formula, symmetry, case, method, result
CsCl-type ScIr, -, -, r2SCAN, elastic constant (C11) 280 GPa; elastic constant (C12) 132 GPa; elastic constant (C44) 91.4 GPa
interface between CrB and O-terminated diamond(110), -, -, r2SCAN, interface energy -0.53 J/m²
TaW3Mo4, Pmmm, "+1.5% biaxial strain in the (100) plane, other dimensions held", rev-vdW-DF2, density of states within about 0.2 eV of the Fermi level 0.549 states/eV per atom
PaVCo2H6, R-3m, -, r2SCAN, "sizes of spin moments (with spin-orbit coupling, Pa) 0.21 μB; sizes of spin moments (with spin-orbit coupling, V) 0.85 μB; sizes of spin moments (with spin-orbit coupling, Co) 1.18 μB; net spin moment (with spin-orbit coupling) 3.94 μB per formula unit"